Calculated properties

BaP3 [P21/c] | r2SCAN+SOC | σ/τ (undoped, best-conducting axis, 900 K): 0.0010 ×10¹⁸ per Ω m s | undoped σ/τ along the second-best conducting axis at 900 K: 0.00089 ×10¹⁸ per Ω m s | relaxation-time-normalized conductivity at 900 K (undoped, third-highest principal value): 0.00063 ×10¹⁸ per Ω m s
Ca₂GeSe₃ [Immm, #71] | HSE06+SOC | ratio of electrical conductivity to relaxation time at 900 K without doping: 0.00035 ×10¹⁸ per Ω m s
TlBiTe2 [R-3m] | r2SCAN+SOC (remark: The undoped crystal's own electrons and holes change the coefficient by 10 μV/K or more up to 10¹⁹ per cm³ at 300 K, up to 10¹⁹ at 600 K and up to 10²⁰ at 900 K, and the second set's often at heavier doping and lower temperature too. Those values, of which some even have their sign reversed, hang on the gap, and on giving electrons and holes the same relaxation time. r2SCAN usually makes a gap too narrow. HSE06 gives these bands a gap of 0.05 eV) | intrinsic σ/τ along the a axis at 300 K: 0.76 ×10¹⁸ per Ω m s | intrinsic σ/τ along the a axis at 600 K: 3.8 ×10¹⁸ per Ω m s | intrinsic σ/τ along the a axis at 900 K: 9.0 ×10¹⁸ per Ω m s | conductivity-to-relaxation-time ratio (undoped, c direction, 300 K): 0.50 ×10¹⁸ per Ω m s | conductivity-to-relaxation-time ratio (undoped, c direction, 600 K): 2.7 ×10¹⁸ per Ω m s | conductivity-to-relaxation-time ratio (undoped, c direction, 900 K): 6.4 ×10¹⁸ per Ω m s
Ruddlesden-Popper Ba₃Zr₂S₇ [I4/mmm, #139] | HSE06+SOC | intrinsic σ/τ along the a axis at 600 K: 9.4e-05 ×10¹⁸ per Ω m s | intrinsic σ/τ along the a axis at 900 K: 0.0097 ×10¹⁸ per Ω m s | conductivity-to-relaxation-time ratio (undoped, c direction, 600 K): 1.1e-05 ×10¹⁸ per Ω m s | conductivity-to-relaxation-time ratio (undoped, c direction, 900 K): 0.00072 ×10¹⁸ per Ω m s
InSbO₄ [P2₁/c, #14] | r2SCAN+SOC | ratio of electrical conductivity to relaxation time at 900 K without doping: 0.00019 ×10¹⁸ per Ω m s
Ba2Sr2As2O [I4/mmm] | HSE06+SOC | intrinsic σ/τ along the a axis at 600 K: 0.00013 ×10¹⁸ per Ω m s | intrinsic σ/τ along the a axis at 900 K: 0.0078 ×10¹⁸ per Ω m s | conductivity-to-relaxation-time ratio (undoped, c direction, 600 K): 2.4e-05 ×10¹⁸ per Ω m s | conductivity-to-relaxation-time ratio (undoped, c direction, 900 K): 0.0013 ×10¹⁸ per Ω m s
TeSe₂ [P2₁, #4] | r2SCAN+SOC (remark: The undoped crystal's own electrons and holes change the coefficient by 10 μV/K or more up to 10¹⁸ per cm³ at 900 K, and the second set's often at heavier doping and lower temperature too. Those values hang on the gap, and on giving electrons and holes the same relaxation time. r2SCAN usually makes a gap too narrow. HSE06 gives these bands a gap of 1.25 eV) | σ/τ (undoped, best-conducting axis, 600 K): 0.0022 ×10¹⁸ per Ω m s | σ/τ (undoped, best-conducting axis, 900 K): 0.075 ×10¹⁸ per Ω m s | undoped σ/τ along the second-best conducting axis at 600 K: 0.0017 ×10¹⁸ per Ω m s | undoped σ/τ along the second-best conducting axis at 900 K: 0.055 ×10¹⁸ per Ω m s | relaxation-time-normalized conductivity at 600 K (undoped, third-highest principal value): 0.0014 ×10¹⁸ per Ω m s | relaxation-time-normalized conductivity at 900 K (undoped, third-highest principal value): 0.048 ×10¹⁸ per Ω m s
MoSeS [P6̄m2, #187] | r2SCAN+SOC (remark: The undoped crystal's own electrons and holes change the coefficient by 10 μV/K or more up to 10¹⁸ per cm³ at 600 K and up to 10¹⁹ at 900 K, and the second set's often at heavier doping and lower temperature too. Those values hang on the gap, and on giving electrons and holes the same relaxation time. r2SCAN usually makes a gap too narrow. HSE06 gives these bands a gap of 0.97 eV) | intrinsic σ/τ along the a axis at 600 K: 0.020 ×10¹⁸ per Ω m s | intrinsic σ/τ along the a axis at 900 K: 0.27 ×10¹⁸ per Ω m s | conductivity-to-relaxation-time ratio (undoped, c direction, 600 K): 0.0042 ×10¹⁸ per Ω m s | conductivity-to-relaxation-time ratio (undoped, c direction, 900 K): 0.050 ×10¹⁸ per Ω m s
LaInOSe₂ [P4/nmm, #129] | r2SCAN+SOC (remark: The undoped crystal's own electrons and holes change the coefficient by 10 μV/K or more up to 10¹⁸ per cm³ at 900 K, and the second set's often at heavier doping and lower temperature too. Those values hang on the gap, and on giving electrons and holes the same relaxation time. r2SCAN usually makes a gap too narrow. HSE06 gives these bands a gap of 1.59 eV) | ratio of electrical conductivity to relaxation time at 600 K without doping: 0.00016 ×10¹⁸ per Ω m s | ratio of electrical conductivity to relaxation time at 900 K without doping: 0.0087 ×10¹⁸ per Ω m s
Bi₂Sn₄Se₇ [C2/m, #12] | r2SCAN+SOC (remark: The undoped crystal's own electrons and holes change the coefficient by 10 μV/K or more up to 10²⁰ per cm³ at 300 K, up to 10²⁰ at 600 K and up to 10²¹ at 900 K, and the second set's often at heavier doping and lower temperature too. Those values, of which some even have their sign reversed, hang on the overlap, and on giving electrons and holes the same relaxation time. r2SCAN can close a real gap. HSE06 gives these bands no gap) | ratio of electrical conductivity to relaxation time at 300 K without doping: 11 ×10¹⁸ per Ω m s | ratio of electrical conductivity to relaxation time at 600 K without doping: 20 ×10¹⁸ per Ω m s | ratio of electrical conductivity to relaxation time at 900 K without doping: 27 ×10¹⁸ per Ω m s
HgCd₄O₅ [C2/m, #12] | r2SCAN+SOC (remark: The undoped crystal's own electrons and holes change the coefficient by 10 μV/K or more up to 10²¹ per cm³ at 300 K, up to 10²¹ at 600 K and up to 10²¹ at 900 K, and the second set's often at heavier doping and lower temperature too. Those values hang on the overlap, and on giving electrons and holes the same relaxation time. r2SCAN can close a real gap) | relaxation-time-normalized conductivity at 300 K (undoped, third-highest principal value): 18 ×10¹⁸ per Ω m s | relaxation-time-normalized conductivity at 600 K (undoped, third-highest principal value): 21 ×10¹⁸ per Ω m s | relaxation-time-normalized conductivity at 900 K (undoped, third-highest principal value): 26 ×10¹⁸ per Ω m s
SrB₆ [Pm3̄m, #221] | r2SCAN+SOC (remark: The undoped crystal's own electrons and holes change the coefficient by 10 μV/K or more up to 10¹⁹ per cm³ at 300 K, up to 10²⁰ at 600 K and up to 10²⁰ at 900 K, and the second set's often at heavier doping and lower temperature too. Those values hang on the gap, and on giving electrons and holes the same relaxation time. r2SCAN usually makes a gap too narrow. HSE06 gives these bands a gap of 0.41 eV) | ratio of electrical conductivity to relaxation time at 300 K without doping: 1.8 ×10¹⁸ per Ω m s | ratio of electrical conductivity to relaxation time at 600 K without doping: 6.0 ×10¹⁸ per Ω m s | ratio of electrical conductivity to relaxation time at 900 K without doping: 12 ×10¹⁸ per Ω m s
α-ZrI₂ | r2SCAN+SOC (remark: The undoped crystal's own electrons and holes change the coefficient by 10 μV/K or more up to 10¹⁸ per cm³ at 300 K, up to 10²⁰ at 600 K and up to 10²⁰ at 900 K, and the second set's often at heavier doping and lower temperature too. Those values, of which some even have their sign reversed, hang on the gap, and on giving electrons and holes the same relaxation time. r2SCAN usually makes a gap too narrow) | σ/τ (undoped, best-conducting axis, 300 K): 0.029 ×10¹⁸ per Ω m s | σ/τ (undoped, best-conducting axis, 600 K): 1.1 ×10¹⁸ per Ω m s | σ/τ (undoped, best-conducting axis, 900 K): 5.0 ×10¹⁸ per Ω m s | undoped σ/τ along the second-best conducting axis at 300 K: 0.017 ×10¹⁸ per Ω m s | undoped σ/τ along the second-best conducting axis at 600 K: 0.58 ×10¹⁸ per Ω m s | undoped σ/τ along the second-best conducting axis at 900 K: 2.0 ×10¹⁸ per Ω m s
Bi₂Sn₂Te₅ [P3̄m1, #164] | r2SCAN+SOC (remark: The undoped crystal's own electrons and holes change the coefficient by 10 μV/K or more up to 10¹⁹ per cm³ at 300 K, up to 10²⁰ at 600 K and up to 10²⁰ at 900 K, and the second set's often at heavier doping and lower temperature too. Those values hang on the overlap, and on giving electrons and holes the same relaxation time. r2SCAN can close a real gap. HSE06 gives these bands no gap) | intrinsic σ/τ along the a axis at 300 K: 4.2 ×10¹⁸ per Ω m s | intrinsic σ/τ along the a axis at 600 K: 9.7 ×10¹⁸ per Ω m s | intrinsic σ/τ along the a axis at 900 K: 14 ×10¹⁸ per Ω m s | conductivity-to-relaxation-time ratio (undoped, c direction, 300 K): 2.0 ×10¹⁸ per Ω m s | conductivity-to-relaxation-time ratio (undoped, c direction, 600 K): 4.4 ×10¹⁸ per Ω m s | conductivity-to-relaxation-time ratio (undoped, c direction, 900 K): 6.5 ×10¹⁸ per Ω m s
YZnSn [P6₃/mmc, #194] | HSE06+SOC | ratio of electrical conductivity to relaxation time at 300 K without doping: 110 ×10¹⁸ per Ω m s | ratio of electrical conductivity to relaxation time at 600 K without doping: 110 ×10¹⁸ per Ω m s | ratio of electrical conductivity to relaxation time at 900 K without doping: 110 ×10¹⁸ per Ω m s
CaMgSn [Pnma, #62] | r2SCAN+SOC (remark: The undoped crystal's own electrons and holes change the coefficient by 10 μV/K or more up to 10²⁰ per cm³ at 300 K, up to 10²⁰ at 600 K and up to 10²⁰ at 900 K, and the second set's often at heavier doping and lower temperature too. Those values, of which some even have their sign reversed, hang on the overlap, and on giving electrons and holes the same relaxation time. r2SCAN can close a real gap. HSE06 gives these bands no gap) | intrinsic σ/τ along the a axis at 300 K: 7.1 ×10¹⁸ per Ω m s | intrinsic σ/τ along the a axis at 600 K: 9.3 ×10¹⁸ per Ω m s | intrinsic σ/τ along the a axis at 900 K: 13 ×10¹⁸ per Ω m s | intrinsic σ/τ along b at 300 K: 5.2 ×10¹⁸ per Ω m s | intrinsic σ/τ along b at 600 K: 8.9 ×10¹⁸ per Ω m s | intrinsic σ/τ along b at 900 K: 15 ×10¹⁸ per Ω m s